Simulation summary

Task: estimate the r2SCAN+rVV10 result for tetragonal GaCoSr in P4/nmm.
Answer: magnetization M 0.00 μB per atom

Task: estimate the r2SCAN meta-GGA result for tetragonal PtCo4 in I4/m.
Answer: bulk modulus B 206 GPa